DFT results

[r²SCAN] AlCd₃Pt₄ (space group I4/mmm): unit cell volume = 261.8 Å³, number of atoms in the cell = 16